{"compound": "thiospinel CuRh2S4", "method": "r²SCAN", "volume of the unit cell (56 atoms) [Å³]": 942.5}
{"compound": "tetragonal Cr9CoB6", "space_group": "I4/m", "method": "r²SCAN", "volume of the unit cell [Å³]": 292.5, "number of formula units Z": 2}
{"compound": "3C-SiC", "space_group": "F-43m", "method": "r2SCAN+rVV10", "volume of the unit cell [Å³]": 82.40, "number of formula units Z": 4}
{"compound": "trigonal Co2NiSi6", "space_group": "P-3m1", "method": "r²SCAN", "volume of the unit cell [Å³]": 113.3, "number of formula units Z": 1}
{"compound": "trigonal CoAgSb2", "space_group": "P-3m1", "method": "PBEsol", "volume of the unit cell [Å³]": 77.84, "number of formula units Z": 1}
{"compound": "BeSO4", "space_group": "I-4", "method": "r2SCANh", "volume of the unit cell (12 atoms) [Å³]": 139.2}
{"compound": "HfNi4Cd", "space_group": "F-43m", "method": "r²SCAN", "volume of the unit cell [Å³]": 315.4, "number of atoms in the cell": 24}
{"compound": "monoclinic TaNbO5", "space_group": "Cm", "method": "SevenNet-0 (machine-learned potential)", "volume of the unit cell (14 atoms) [Å³]": 201.7}
{"compound": "tetragonal RbAgCl3", "space_group": "I4/mmm", "method": "HSEsol", "volume of the unit cell (Z = 4) [Å³]": 514.4}
{"compound": "rhombohedral In4Te2SeS", "space_group": "R3m", "method": "rVV10", "volume of the unit cell (hexagonal axes) [Å³]": 787.4, "number of atoms in the cell": 24, "volume per atom [Å³]": 32.81}
{"compound": "orthorhombic Cd2SnS3", "space_group": "Immm", "method": "HSE06", "volume of the unit cell [Å³]": 260.7, "number of formula units Z": 2}
{"compound": "monoclinic BaV2OF6", "space_group": "Cc", "method": "r²SCAN", "volume of the unit cell [Å³]": 524.4, "number of formula units Z": 4}
{"compound": "rhombohedral MgSnAs2", "space_group": "R3m", "method": "PBE", "volume of the unit cell (hexagonal axes, 12 atoms) [Å³]": 342.9}
{"compound": "CaSbO3", "space_group": "C2/m", "method": "SevenNet-l3i5 (machine-learned potential)", "volume of the unit cell [Å³]": 278.0, "number of formula units Z": 4}
{"compound": "triclinic FeN4", "space_group": "P-1", "method": "r²SCAN", "volume of the unit cell (Z = 1) [Å³]": 37.22}
{"compound": "trigonal RuSiO6", "space_group": "P-3", "method": "r2SCAN+rVV10", "volume of the unit cell [Å³]": 485.4, "number of formula units Z": 4}
{"compound": "P3-type NaVS2", "method": "PET-OMat-S (machine-learned potential)", "remark": "not the ground state", "volume of the unit cell (hexagonal axes) [Å³]": 220.6, "number of formula units Z": 3}
{"compound": "tetragonal Zr2RuRh5B", "space_group": "I4mm", "method": "r²SCAN", "volume of the unit cell [Å³]": 257.2, "number of atoms in the cell": 18}
{"compound": "hexagonal Ag6InSn", "space_group": "P-6m2", "method": "LDA", "volume of the unit cell (Z = 1) [Å³]": 138.7}
{"compound": "trigonal Cd2ZnSe3", "space_group": "P3m1", "method": "Stillinger-Weber (force field)", "volume of the unit cell [Å³]": 155.4, "number of atoms in the cell": 6}
{"compound": "monoclinic C13H23ClO", "space_group": "P21", "method": "r2SCAN+rVV10", "volume of the unit cell (Z = 2) [Å³]": 599.6}
{"compound": "orthorhombic FeAl2O4", "space_group": "Imma", "method": "r2SCAN+U", "volume of the unit cell [Å³]": 269.4, "number of formula units Z": 4, "volume per atom [Å³]": 9.620}
{"compound": "trigonal Ge2Si", "space_group": "P3m1", "method": "LDA", "volume of the unit cell [Å³]": 128.3, "number of atoms in the cell": 6}
{"compound": "orthorhombic Na3VB6O13", "space_group": "P212121", "method": "RPBE", "remark": "it relaxed far from the starting structure", "volume of the unit cell (92 atoms) [Å³]": 1095}